PBEsol, quasi-harmonic to first order gives Mn<sub>5</sub>O<sub>8</sub> (C2/m, #12) an average linear thermal expansion coefficient at 300 K (PBEsol) of 5.6 ppm/°C, a mean linear CTE (300–1000 K, PBEsol) of 6.4 ppm/°C, a mode-averaged Grüneisen parameter at 300 K calculated with the PBEsol functional of 0.75 and an α<sub>V</sub> B<sub>T</sub> (300 K, PBEsol) of 2.37 MPa/K.
PBEsol, quasi-harmonic to first order gives BeLi<sub>6</sub>O<sub>4</sub> (P6<sub>3</sub>mc, #186) an average linear thermal expansion coefficient at 300 K (PBEsol) of 18.3 ppm/°C, a mode-averaged Grüneisen parameter at 300 K calculated with the PBEsol functional of 1.26 and an α<sub>V</sub> B<sub>T</sub> (300 K, PBEsol) of 4.73 MPa/K.